Simulation summary

PBE gives C2Ge5Si5Sn2 [R3m, No. 160] a unit cell volume (hexagonal axes) of 857.1 Å³ and a number of formula units Z of 3.

r²SCAN predicts that CsH5O5Zr [Cm, No. 8] has a unit cell volume of 274.8 Å³, a number of atoms in the cell of 24 and a volume per atom of 11.45 Å³.

PET-OMat-S (machine-learned potential) predicts that Ni6PGa2 [P-62m] has a unit cell volume of 105.7 Å³, a number of atoms in the cell of 9 and a volume per atom of 11.74 Å³.

HSE06 predicts that MoAs [P63/mmc] has a unit cell volume (Z = 2) of 63.13 Å³.

r²SCAN gives Hf2O6Zr [Pca21, No. 29] a unit cell volume of 403.6 Å³ and a number of atoms in the cell of 36.

rVV10 predicts that Se3Ti2 [R-3m, No. 166] has a unit cell volume (hexagonal axes, 15 atoms) of 318.3 Å³.

SCAN+rVV10 gives F2INbO4 [P1, No. 1] a unit cell volume of 113.6 Å³ and a number of formula units Z of 1.

r²SCAN predicts that CaP3Rh6Si [P-6m2, No. 187] has a unit cell volume (Z = 1) of 155.5 Å³.

r²SCAN predicts that CePt4In [F-43m] has a unit cell volume of 442.7 Å³, a number of formula units Z of 4 and a volume per atom of 18.45 Å³.

PBEsol predicts that Lu2NbSe8Ta [P2, No. 3] has a unit cell volume of 282.3 Å³ and a number of atoms in the cell of 12.

PBEsol+D3(BJ)-ATM gives In2GaAlS6 [P-6m2] a unit cell volume (10 atoms) of 201.9 Å³.

PBEsol gives Ag2BaS2SnTe2 [C2, No. 5] a unit cell volume (Z = 2) of 451.0 Å³.

MACE-MPA-0 (machine-learned potential) gives AgH6IrK2 [P-3m1, No. 164] a unit cell volume (10 atoms) of 156.1 Å³.

r²SCAN gives disilicon dinitride oxide (Si2ON2) [Cmc21, No. 36] a unit cell volume of 237.4 Å³ and a number of formula units Z of 4.

r²SCAN gives AsGaIn2N2 [P3m1, No. 156] a unit cell volume (6 atoms) of 106.5 Å³ and a volume per atom of 17.76 Å³.

r²SCAN predicts that Al2Zn [Pnma, No. 62] has a unit cell volume of 187.0 Å³ and a number of atoms in the cell of 12.

r2SCAN+rVV10 gives Eu2In2NSr2 [I41/amd, No. 141] a unit cell volume (Z = 4) of 780.4 Å³.

r²SCAN gives Au3Cu [Pmmn, No. 59] a unit cell volume of 129.3 Å³ and a number of atoms in the cell of 8.

HSEsol predicts that Ge3Mo2Si5W2 [P4mm, No. 99] has a unit cell volume of 163.9 Å³ and a number of formula units Z of 1.

PET-MAD-S 1.6 (machine-learned potential) gives platinum monogermanide (PtGe) [P213, No. 198] a unit cell volume (8 atoms) of 131.9 Å³.

LDA predicts that HfNbTa [I4mm, No. 107] has a unit cell volume (6 atoms) of 110.6 Å³.

HSEsol gives PbSeSnTe [R3m, No. 160] a unit cell volume (hexagonal axes) of 356.6 Å³ and a number of atoms in the cell of 12.

r²SCAN gives SrPt2B2 [I4/mmm] a unit cell volume (10 atoms) of 161.9 Å³.

SCAN+rVV10 gives C3Si2Ti [Imm2, No. 44] a unit cell volume of 134.4 Å³, a number of atoms in the cell of 12 and a volume per atom of 11.20 Å³.

PBEsol gives AlNiTa [Imma, No. 74] a unit cell volume of 164.1 Å³, a number of formula units Z of 4 and a volume per atom of 13.68 Å³.

r²SCAN gives In6ReO12 [R-3] a unit cell volume (hexagonal axes, Z = 3) of 701.7 Å³.

PET-OMat-S (machine-learned potential) predicts that Ru5Si3 [Pbam] has a unit cell volume of 210.3 Å³, a number of atoms in the cell of 16 and a volume per atom of 13.14 Å³.

r2SCAN+U gives Na3CuF6 [R-3] a unit cell volume (hexagonal axes) of 1472 Å³ and a number of atoms in the cell of 120.

rev-vdW-DF2 gives GePbS2 [Pmc21, No. 26] a unit cell volume of 191.7 Å³ and a number of formula units Z of 2.

r²SCAN gives Sc2O2Te [P63/mmc] a unit cell volume (10 atoms) of 158.6 Å³ and a volume per atom of 15.86 Å³.

PBE gives protactinium (Pa) [Fm-3m, No. 225] a unit cell volume (4 atoms) of 101.1 Å³.

r²SCAN gives Ag4Cd [Immm, No. 71] a unit cell volume of 178.3 Å³, a number of atoms in the cell of 10 and a volume per atom of 17.83 Å³.